Simulation summary

DFT-r2SCAN run on Al4La3Pt4 (space group Immm) finished: elastic constant (C11) = 192 GPa, elastic constant (C12) = 102 GPa, elastic constant (C13) = 84.0 GPa, elastic constant (C22) = 147 GPa, elastic constant (C23) = 72.7 GPa, elastic constant (C33) = 157 GPa
r²SCAN with spin–orbit coupling run on ilmenite-type O3SbTl, holes finished: Seebeck coefficient at 600 K (doping 1e+18 per cm³) = 572 μV/K, Seebeck coefficient at 600 K (doping 1e+19 per cm³) = 376 μV/K, Seebeck coefficient at 600 K (doping 1e+20 per cm³) = 193 μV/K, Seebeck coefficient at 600 K (doping 1e+21 per cm³) = 94 μV/K
DFT-r2SCAN run on In7Pt2Y (space group I4/mmm) finished: nearest neighbours (Pt–In) = 2.73 Å, nearest neighbours (In–In) = 3.12 Å, nearest neighbours (Y–In) = 3.24 Å
r²SCAN+rVV10 run on Cl18Nb6RbY (space group R3) finished: energy above hull = 0.0 meV/atom, cohesive energy = 4.53 eV/atom, density = 3.61 g/cm³
r²SCAN+rVV10 run on Ca2Al(OH)6Br·2H2O (space group P-1) finished: electron mass (at 2° from a) = 0.42 m_e, electron mass (at 10° from the normal to the ac plane) = 0.50 m_e, electron mass (at 2° from the normal to the ab plane) = 0.64 m_e
r²SCAN+U run on K2FeF5 (space group Pnma) finished: mean phonon frequency (K) = 123 cm-1, mean phonon frequency (Fe) = 284 cm-1, mean phonon frequency (F) = 261 cm-1
r²SCAN+rVV10 run on hexabromodisilane (space group C2/m) finished: electron mass (at 4° from the normal to the bc plane) = 0.82 m_e, electron mass (along b) = 0.91 m_e, electron mass (at 4° from c) = 1.8 m_e
r²SCAN+U+rVV10 run on F6FeGe2 (space group C2/c) finished: electron density of states mass = 1.1 m_e, effective density of conduction states at 300 K = 2.9e+19 per cm³, distance to the next conduction band of its spin = 0.81 eV, hole mass = 41 m_e, hole density of states mass = 18 m_e, effective density of valence states at 300 K = 2e+21 per cm³
r²SCAN+U and HSE06 run on HfO9Sr3V2 (space group C2) finished: electronic permittivity = 4.90, ionic permittivity = 44.8, refractive index = 2.21, birefringence = 0.043, reflectance below the gap = 0.143, electronic polarisability = 24.9 Å³ per formula unit
r²SCAN+D3(BJ) run on GaMg2N4P (space group Pmn2_1) finished: lowest optical phonon at the zone centre (negative if imaginary) = 155.7 cm⁻¹, mean electronic relative permittivity = 4.338, long-wavelength refractive index (mean over directions) = 2.083
DFT-HSE06 run on a-O0.6364La0.1818Si0.1818, Al incorporated on the La site (Al_La), ⟨…⟩ over sites (remark: this method failed its lab check; a learned potential made the glass; the carrier often lies away from the defect) finished: transition level above valence band (0/-1) = 5.24 eV, transition level below conduction band (0/-1) = 0.59 eV
DFT-HSE06 run on CdSe2Te2Zn3 (space group Cm) finished: energy of formation = -0.70 eV per atom
DFT-r2SCAN run on MnFe6Ga6 (space group Immm), dilute Mo solute (remark: it replaces Mn; with a chemical potential of -0.52 eV for the replaced atom) finished: heat of solution from its element = 0.19 eV
r²SCAN+rVV10 run on C10H9N3O4 (space group P-1) finished: electron density of states mass = 8.7 m_e, effective density of conduction states at 300 K = 6.4e+20 per cm³, distance to the next conduction band = 0.23 eV, hole mass = 17 m_e, hole density of states mass = 13 m_e, effective density of valence states at 300 K = 1.1e+21 per cm³
DFT-r2SCAN run on Ag2BiGaS4 (space group Pmn2_1) finished: energy above hull = 54 meV/atom, cohesive energy = 3.26 eV/atom, density = 5.38 g/cm³, formation energy with spin-orbit coupling = -0.387 eV/atom
DFT-PBEsol run on AgC2K (space group P4/mmm), (110) plane strained biaxially by -2.25% finished: volume = 22.5 Å³ per atom
DFT-HSE06 run on Al8IrNi2PtRu4 (space group Fmm2) (remark: doubtful: it includes the strain energy of another functional's geometry) finished: energy of formation = -0.99 eV per atom
r²SCAN+U run on Ni3PtO2(BO3)2 (space group C2/m), at 600 K finished: lattice thermal conductivity within one 100 nm grain (a) = 3.2 W/(m K), lattice thermal conductivity within one 100 nm grain (b) = 11 W/(m K), lattice thermal conductivity within one 100 nm grain (c) = 6.2 W/(m K)
DFT-r2SCAN run on C4CaCd3O12 (space group R32) finished: mean electron mass = 0.69 electron masses
optB88-vdW run on Al3CoIr2 (space group P4/mmm) finished: energy of formation = -0.88 eV per atom
DFT-r2SCAN run on NiSn3Sr (space group I4mm) finished: energy of formation = -0.44 eV per atom
DFT-r2SCAN run on ZrSn4O10 (space group P-1), (100) surface finished: surface energy = 1.43 J/m²
r²SCAN+rVV10 run on Na3Er2BiTe6 (space group C2/m) finished: electron density of states mass = 1.3 m_e, effective density of conduction states at 300 K = 3.9e+19 per cm³, distance to the next conduction band = 0.07 eV, hole mass = 1.3 m_e, hole density of states mass = 2.2 m_e, effective density of valence states at 300 K = 8e+19 per cm³
DFT-r2SCAN run on As3HfZr2 (space group Immm) finished: resistivity times mean free path along worst axis = 14.7 ×10⁻¹⁶ Ω m²